Simulation summary

compound	symmetry	functional	lattice thermal conductivity at 300 K by Slack's formula [W/(m K)]
MoTeSe	P-3m1	Slack's formula on r²SCAN+D4's elastic constants	5.4
Ca2Nb2O7	P-1	Slack's formula on r²SCAN's elastic constants	1.5
PbZn7In16O32	P-43m	Slack's formula on r²SCAN's elastic constants	1.5